We ran PBEsol on ordered Mg0.25Cd0.75Se (R3m) and found that its unit cell volume (hexagonal axes, 24 atoms) is 663.0 Å³. We ran PBEsol on Rh6AgAuZn4 (I4/mmm) and found that its unit cell volume is 332.4 Å³ and its number of formula units Z is 2. We ran r²SCAN+rVV10 on CaMgS2 (R-3m) and found that its cell volume V (hexagonal axes, Z = 3) is 239.9 Å³. We ran r²SCAN+D3 on B2 ScPt (Pm-3m) and found that its volume of the conventional unit cell is 34.82 Å³ and its number of atoms in the cell is 2. When Na4BaHg3F12 (Im-3) is calculated with r2SCAN, the cell volume is 580.4 Å³ and the number of atoms in the cell is 40. When MgCu2SiTe2S2 (Pmn21) is calculated with MACE-MPA-0 (machine-learned potential), the unit-cell volume is 376.8 Å³ and the number of formula units Z is 2. When Zn5Sn2Si3N10 (I-4) is calculated with r²SCAN+rVV10, the unit cell volume is 908.8 Å³ and the number of formula units Z is 4. We ran r²SCAN+U on T′-Nd2CuO4 and found that its unit cell volume is 191.5 Å³ and its number of atoms in the cell is 14. When BN (R-3m) is calculated with rev-vdW-DF2, the unit-cell volume (hexagonal axes, Z = 12) is 213.8 Å³. When RuZn (Pm-3m) is calculated with PBEsol, the volume of the conventional unit cell (Z = 1) is 26.48 Å³ and the volume per atom is 13.24 Å³. When Hf3Ir2Ga3 (P-62m) is calculated with r2SCAN, the unit-cell volume (Z = 1) is 143.0 Å³ and the volume per atom is 17.87 Å³. We ran LDA on H8N2IBr (P4mm) and found that its volume of the conventional unit cell (Z = 1) is 135.9 Å³. We ran PBE on Au2Cu2InSn (I4mm) and found that its unit cell volume (12 atoms) is 224.9 Å³ and its volume per atom is 18.74 Å³. When K2ZnGeSe4 (P4/nbm) is calculated with HSE06, the unit cell volume is 431.4 Å³ and the number of atoms in the cell is 16. We ran AM05 on SrPdAl3 (I4mm) and found that its unit-cell volume (Z = 2) is 205.3 Å³. We ran r2SCAN on Pd2HgIn (P4/mmm) and found that its cell volume (4 atoms) is 69.92 Å³.